## SnRhZrLi [No. 216]
PET-MAD-S 1.6 (machine-learned potential) results
atomic volume: 16.8 Å^3/atom

## TiCuNaSe3 [No. 11]
r²SCAN results
modulus of the copper nuclear quadrupole coupling e²Qq/h: 6.86 MHz
highest-frequency Cu NQR line: 3.47 MHz
electric field gradient V_zz at Ti: -2.00 ×10²¹ V/m²
EFG asymmetry (Ti): 0.32
modulus of the titanium nuclear quadrupole coupling e²Qq/h: 11.9 MHz
highest-frequency Ti NQR line: 2.53 MHz

## PdIrLa2P2 [No. 187]
r²SCAN results
electric field gradient V_zz at La: -5.35 ×10²¹ V/m²
EFG asymmetry (La): 0.00
modulus of the lanthanum nuclear quadrupole coupling e²Qq/h: 26.6 MHz
highest-frequency La NQR line: 5.71 MHz

## trigonal Se [P3121], holes
HSE06 with spin–orbit coupling results
Seebeck coefficient α for a doping density of 1e+18/cm³ at 900 K: 720 μV K⁻¹
Seebeck coefficient α for a doping density of 1e+19/cm³ at 900 K: 522 μV K⁻¹
Seebeck coefficient α for a doping density of 1e+20/cm³ at 900 K: 323 μV K⁻¹
Seebeck coefficient α for a doping density of 1e+21/cm³ at 900 K: 129 μV K⁻¹

## Hf2Co3Ni4 [C2/m]
r²SCAN results
Wulff shape elongation: 1.01
particle flatness (Wulff model): 1.03
percentage of total facet area from the dominant form in the equilibrium morphology: 15 %
Wulff-shape surface energy Σγ_hkl A_hkl/ΣA_hkl: 2.50 J/m2
energy of formation of a 5 nm nanocrystal: -0.109 eV/atom
equilibrium crystal shape (ECS) sphericity Ψ: 0.96

## MoNdO4 [No. 14]
HSE06 results
remark: 4f levels left out
calculated E_g^dir: 1.52 eV
calculated band-gap energy (incl. SOC): 1.48 eV

## K3P6N11 [No. 213], carbon-for-nitrogen substitution, 8c site (0.2, 0.2, 0.2), in equilibrium with the host's decomposition products
r²SCAN with HSE06 band edges results
formation energy at the VBM for charge state +1: 1.27 eV
formation energy at the VBM for charge state 0: 1.80 eV
formation energy at the VBM for charge state -1: 3.81 eV

## Au5CuMg6 [No. 65]
r²SCAN results
R at λ = 450 nm: 86 %
R at λ = 550 nm: 87 %
R at λ = 633 nm: 86 %
R at λ = 650 nm: 85 %

## InSbSe [Pnma], wavelength: 980, thickness: 1000, diameter: 20, bias: 1, gap: HSE06, bands: hse06
a photodiode's simulation (drift-diffusion, with HSE06's gap and carriers and r²SCAN+rVV10's spectrum) results
quantum efficiency η at λ = 980 nm: 0.00 %
bandwidth × quantum efficiency: 0.00 GHz

## Ru6Ga5Ge [Cmmm], 99Ru Mössbauer spectrum
r²SCAN results
⟨δ⟩ relative to Ru metal: -0.59 mm/s

## Y4Mg3Zn [P4/mmm]
r²SCAN results
mean atoms-in-molecules (AIM) basin volume for Y: 22.2 Å3
mean atoms-in-molecules (AIM) basin volume for Mg: 30.2 Å3
mean atoms-in-molecules (AIM) basin volume for Zn: 31.8 Å3

## Pt7ScSr2P3 [No. 119]
r²SCAN results
Drude plasma energy ħΩ_p: 2.47 eV
square root of the mean-square Fermi velocity: 3.75 ×10⁵ m/s
interconnect figure of merit ρλ: 31.6 ×10⁻¹⁶ Ω m²
ω_p,min: 1.27 eV
Drude plasma energy (maximum over directions): 2.89 eV
ρ × λ (best axis): 23.3 ×10⁻¹⁶ Ω m²

## Mg7SiN6 [No. 72], conduction electrons
r²SCAN with spin–orbit coupling results
Seebeck coefficient α for a doping density of 1e+18/cm³ at 600 K: -421 μV K⁻¹
Seebeck coefficient α for a doping density of 1e+19/cm³ at 600 K: -229 μV K⁻¹
Seebeck coefficient α for a doping density of 1e+20/cm³ at 600 K: -81 μV K⁻¹

## KSrN3H6 [No. 14]
r²SCAN results
E above hull: 0.0 meV/atom
cohesive energy (E_coh): 3.38 eV/atom
crystallographic density D_x: 2.20 g/cm^3

## InRu3SiGe [No. 139]
PET-OMat-S (machine-learned potential) results
remark: without LO-TO splitting
ω_max(Γ): 317 cm⁻¹

## Sc3MnGa2 [Cmmm]
r²SCAN results
site-projected magnetic moment of Mn: 3.94 μ_B

## AlLiS2 [No. 122]
HSE06 results
unit-cell parameter a: 5.563 angstrom
c-axis length: 10.20 angstrom
crystallographic density D_x: 2.063 g/cm^3
average distance from each atom to its closest neighbor: 2.302 angstrom
average bond length from S to its 4 closest atoms: 2.347 angstrom

## BiAc2Rb3Se6 [No. 12]
r²SCAN+rVV10 results
E above hull: 7 meV/atom
cohesive energy (E_coh): 4.10 eV/atom
crystallographic density D_x: 5.59 g/cm^3
formation energy E_f calculated with spin–orbit coupling (SOC): -1.666 eV/atom

## B2 AlPd, -1.2% isotropic strain within the (001) plane
EAM (force field) results
softest optical mode frequency at q = 0 (negative if unstable): 201.4 cm⁻¹

## GeAt2 [R-3m]
r²SCAN+rVV10 results
E above hull: 0.0 meV/atom
crystallographic density D_x: 7.17 g/cm^3
formation energy E_f calculated with spin–orbit coupling (SOC): -0.083 eV/atom

## SnTi2Ca2O8 [No. 12]
PBEsol results
aggregate shear-wave velocity V_S: 3.202 km s⁻¹
Debye temperature derived from elastic moduli: 458.4 K

## PaK2SbO6 [No. 123]
HSE06 results
calculated E_g^dir: 4.43 eV
calculated band-gap energy (incl. SOC): 4.00 eV
calculated minimum direct band gap with spin-orbit coupling: 4.16 eV

## SnCs2Cl5Br [No. 107]
PET-OMat-S+D3(BJ) (machine-learned potential) results
C44: 7.50 GPa
Voigt-Reuss-Hill Poisson ratio ν_VRH: 0.279
polycrystalline longitudinal sound velocity: 2.298 km s⁻¹
aggregate shear-wave velocity V_S: 1.273 km s⁻¹
Debye temperature derived from elastic moduli: 132.3 K

## Sr2MnB2O6 [No. 12]
r²SCAN+U results
elastic stiffness C44: 24.8 GPa
elastic stiffness C55: 40.9 GPa
elastic stiffness C66: 65.7 GPa
elastic stiffness C15: 12.3 GPa
elastic stiffness C25: -1.8 GPa
elastic stiffness C35: -0.3 GPa

## SrGe5Br12 [No. 12]
r²SCAN+rVV10 results
atomic volume: 30.3 Å^3/atom

## Rb2PdF6 [Fm-3m], interstitial Li
r²SCAN with HSE06 band edges results
remark: further charges may be stable; Its formation energy is below zero at every Fermi level, so either the crystal takes up this defect in bulk, or a competing phase that would limit it isn't listed
(+1/0) thermodynamic transition level above the valence band edge: 2.38 eV
donor ionization energy (+1/0): 2.23 eV

## MgMn2AlGe2 [P4mm]
r²SCAN results
maximum ρλ over the transport axes: 36.7 ×10⁻¹⁶ Ω m²

## K2CsAsF6 [No. 14]
r²SCAN with spin–orbit coupling results
r2SCAN gap with SOC: 4.84 eV

## Cd3Mg2Se5 [No. 8], arsenic-for-selenium substitution (site 1 of 5), 1/15 substitution
PET-OMat-S (machine-learned potential) results
energy of substitution: 1.88 eV

## scheelite-type VErO4
r²SCAN results
hole effective mass m_h* in the (001) plane: 2.1 m0
hole eff. mass (c direction): 11 m0

## Mo2ZnBaO8(01-12) slab [No. 164], terminated by 2 O over O
r²SCAN results
change in distance of the outermost O atoms from the slab midplane on relaxation: -0.07 angstrom

## Ni2GaSbO6 [R3], (11-20) surface, ending in O over O and O, from the bulk band edges
HSE06 results
surface ionization energy: 8.53 eV